DFT results

r2SCAN meta-GGA predicts that Nb2Cu2GeSi (space group P4mm) has a unit cell volume (6 atoms) of 85.98 Å³ and a volume per atom of 14.33 Å³. r2SCAN meta-GGA predicts that TaAsO4 (space group P-1, No. 2) has a unit cell volume of 326.4 Å³ and a number of formula units Z of 4. PET-OMat-S+D3(BJ) (machine-learned potential) gives thortveitite-type indium germanate (space group C2/m, No. 12) a unit cell volume (Z = 2) of 291.8 Å³ and a volume per atom of 13.27 Å³. r²SCAN-L gives HfZrCoNi (space group Amm2, No. 38) a unit cell volume of 129.0 Å³ and a number of formula units Z of 2. r2SCAN meta-GGA gives SrPtIn (space group Pnma, No. 62) a unit cell volume (12 atoms) of 295.0 Å³. r2SCAN meta-GGA gives KPdTl (space group P2_1/m, No. 11) a unit cell volume of 177.2 Å³ and a number of atoms in the cell of 6. DFT (PBE) gives Sn2Pb4Se3Te3 (space group Cm, No. 8) a unit cell volume (24 atoms) of 784.9 Å³ and a volume per atom of 32.70 Å³. r2SCAN meta-GGA gives TaNb5Mo6 (space group Immm, No. 71) a unit cell volume (24 atoms) of 400.1 Å³ and a volume per atom of 16.67 Å³. PET-MAD-S 1.6 (machine-learned potential) gives TaMoO5 (space group Pmma, No. 51) a unit cell volume of 172.3 Å³ and a number of atoms in the cell of 14. DFT (PBEsol) predicts that FeCoB2 (space group Amm2, No. 38) has a unit cell volume (Z = 2) of 61.04 Å³. PET-OMat-S (machine-learned potential) predicts that Ni7Cu (space group Fm-3m, No. 225) has a unit cell volume (Z = 4) of 347.6 Å³ and a volume per atom of 10.86 Å³. r2SCAN meta-GGA gives naquite (iron monosilicide) a unit cell volume of 85.45 Å³, a number of atoms in the cell of 8 and a volume per atom of 10.68 Å³. PET-MAD-S 1.6 (machine-learned potential) predicts that K4NaAt5 (space group R-3m, No. 166) has a unit cell volume (hexagonal axes) of 1421 Å³ and a number of atoms in the cell of 30. r2SCAN meta-GGA predicts that BeGaBO4 (space group I2_12_12_1, No. 24) has a unit cell volume (Z = 4) of 230.2 Å³. r2SCAN meta-GGA predicts that AlAuOSe (space group Cmme, No. 67) has a unit cell volume of 255.0 Å³, a number of atoms in the cell of 16 and a volume per atom of 15.94 Å³. BLYP predicts that Ca4GdO(BO3)3 (GdCOB) (space group Cm, No. 8) has a unit cell volume (Z = 2) of 473.8 Å³ and a volume per atom of 13.16 Å³. r²SCAN+rVV10 predicts that Sc2VTe4 (space group Cm, No. 8) has a unit cell volume (14 atoms) of 383.9 Å³. DFT (PBE) predicts that Ti2SiCN2 (space group P3m1, No. 156) has a unit cell volume (Z = 1) of 55.55 Å³ and a volume per atom of 9.259 Å³. r²SCAN+D4 gives SiPNCl6 (space group P1) a unit cell volume (Z = 1) of 239.6 Å³. r2SCAN meta-GGA gives LaV3O9 (space group P2_1/m, No. 11) a unit cell volume (26 atoms) of 345.5 Å³ and a volume per atom of 13.29 Å³. DFT-LDA gives Ge3Si3N8 (space group R3, No. 146) a unit cell volume (hexagonal axes) of 425.6 Å³, a number of atoms in the cell of 42 and a volume per atom of 10.13 Å³. r2SCAN meta-GGA gives Ge3C (space group P-6m2, No. 187) a unit cell volume (Z = 2) of 139.2 Å³. r2SCAN meta-GGA predicts that HgGaAsTe (space group P3m1, No. 156) has a unit cell volume of 113.8 Å³ and a number of formula units Z of 1. r2SCAN meta-GGA predicts that inverse perovskite Ti3InN has a unit cell volume of 73.80 Å³ and a number of atoms in the cell of 5. optB88-vdW gives RhCuAl4 (space group I422) a unit cell volume of 187.8 Å³ and a number of atoms in the cell of 12. PBEsol+D3 predicts that 4H-silicon carbide has a unit cell volume of 82.69 Å³ and a number of atoms in the cell of 8. DFT (PBEsol) gives NbWCu2Rh2 (space group Imm2) a unit cell volume of 166.3 Å³ and a number of atoms in the cell of 12. r2SCAN meta-GGA gives CaFe3Tc4O12 (space group Im-3) a unit cell volume (Z = 2) of 434.8 Å³. PET-OMat-S (machine-learned potential) gives FeCu3C6N6 (space group P-31m, No. 162) (remark: doubtful: it relaxed to a cell whose proportions differ from the given one's by over 8%) a unit cell volume of 277.4 Å³ and a number of formula units Z of 1. r2SCAN meta-GGA gives CoAl (space group P3m1) a unit cell volume (6 atoms) of 75.69 Å³. PET-OMat-S (machine-learned potential) gives RuTiO4 (space group Cmmm, No. 65) a unit cell volume (Z = 2) of 129.7 Å³ and a volume per atom of 10.81 Å³. HSE06 hybrid DFT gives AuSe2 (space group P2_1/c, No. 14) a unit cell volume of 352.4 Å³ and a number of atoms in the cell of 12.